Simulation summary

formula  symmetry  system  method  remark  result
Ba2AgSi3  Fddd  As on Si's site, site 16f at 0.12 0.47 0.12, in the growth that favours it most  r2SCAN with HSE06 band edges  -  formation energy at the VBM for charge state +1 0.31 eV; formation energy at the VBM for charge state 0 0.47 eV
NdY2In3Se6  C2/m  -  HSE06  4f levels left out  calculated band gap Eg 1.1 eV
Ta3NbMo2 intermetallic  P4/mmm  (110) face, film thickness 4.5 Å  r2SCAN  -  γ_surf 2.7 J/m^2
Cl2CsO3SeY  P21/c  -  r2SCAN+rVV10  -  phonon contribution to the Helmholtz free energy (T = 50 K) 47 meV/atom; phonon contribution to the Helmholtz free energy (T = 100 K) 42 meV/atom; phonon contribution to the Helmholtz free energy (T = 200 K) 22 meV/atom; phonon contribution to the Helmholtz free energy (T = 298 K) -7 meV/atom; phonon contribution to the Helmholtz free energy (T = 600 K) -136 meV/atom; phonon contribution to the Helmholtz free energy (T = 1000 K) -363 meV/atom
Ti3Co2In3 intermetallic  P-62m  -  r2SCAN  -  ε′(633 nm) -0.61; Im(ε) at 633 nm 26
L12 TiCo3  Pm-3m  -  SevenNet-l3i5 (machine-learned potential)  -  formation energy -0.3 eV atom⁻¹
Ba5Sb2Te  Cmcm  -  r2SCAN+rVV10  -  magnetization M 0.1 Bohr magnetons per atom
Pd3Ag4Au4 intermetallic  Amm2  -  r2SCAN  -  Pd 4d partial density of states at the Fermi level per eV per Pd atom 0.32; Ag 4d partial density of states at the Fermi level per eV per Ag atom 0.046; Au 5d partial density of states at the Fermi level per eV per Au atom 0.073
SrLa5 intermetallic  P4/mmm  -  r2SCAN  -  shear modulus of elasticity 14.5 GPa; Young modulus 35.0 GPa; ν 0.20; density 5.25 g/cm3; bulk modulus of elasticity 19.6 GPa; universal anisotropy factor AU 0.70
SrTeO3  P21/c  -  HSE06  -  calculated minimum direct energy gap 5.11 eV
Cl2CuF2K2  Cmce  -  r2SCAN+U  -  volume magnetization μ0M 0.083 T
ferroelectric LiO3Ta  -  excess electron self-trapped as a small polaron  r2SCAN  -  polaron self-trapping energy 0.17 eV; Ec − Et 0.91 eV; distortion energy E_dist 0.74 eV
Fe4Rh3Pt  Pmma  -  r2SCAN  -  volume magnetization μ0M 1.78 T; spin polarization of the density of states at the Fermi level -75 %
Co2MnGe (cobalt manganese germanide)  Fm-3m  -  r2SCAN  -  CIELAB lightness 72; colour coordinate b* -9; chroma (C*ab) 9
Y3Mg3CuGe2 (yttrium magnesium copper germanide)  P-62m  -  r2SCAN  -  reflectance (λ = 450 nm) 54 %; reflectance (λ = 550 nm) 55 %; reflectance (λ = 633 nm) 55 %; reflectance (λ = 650 nm) 55 %
CrLi2O8P2  Cc  -  r2SCAN+U  -  formation energy -2.4 eV atom⁻¹
KAlBr6 (potassium aluminum bromide)  P1  -  r2SCAN+rVV10 shifted to the HSE06 gap  -  refractive index at 27° from [001] at a wavelength of 589 nm 1.70; n(589 nm) at 31° from the b axis 1.73; refractive index at 589 nm in a direction 43° from the a axis 2.33
Ti5MoMn6 intermetallic  Immm  -  r2SCAN  -  C44 42.2 GPa; C55 99.2 GPa; C66 42.2 GPa
LaAlMoO6 (lanthanum aluminum molybdenum oxide)  P312  -  r2SCAN  -  calculated minimum direct energy gap 2.65 eV
Sr2RhGa3 intermetallic  P63/mmc  -  r2SCAN  -  electric field gradient Vzz at Sr 3.76 ×10²¹ V/m²; EFG asymmetry parameter η at the Sr site 0.00; magnitude of e²qQ/h at the Sr site 27.8 MHz; highest nuclear quadrupole resonance frequency of strontium 4.63 MHz; electric field gradient Vzz at Rh -2.64 ×10²¹ V/m²; EFG asymmetry parameter η at the Rh site 0.00
PtZn2In intermetallic  P63/mmc  -  r2SCAN  -  formation energy -0.3 eV atom⁻¹
AsInO6Si  P-31c  -  HSE06  -  atomic volume 10 Å³/atom
MgCdO2  R3m  F on O's site, site 3a at 0 0 0.89, in the growth that favours it most  r2SCAN with HSE06 band edges  -  formation energy with the Fermi level at midgap -0.67 eV
Ga4SnS7  Pmn21  -  r2SCAN  -  mean Bader charge on gallium atoms 1.32 e; mean Bader charge on tin atoms 1.11 e; mean Bader charge on sulfur atoms -0.91 e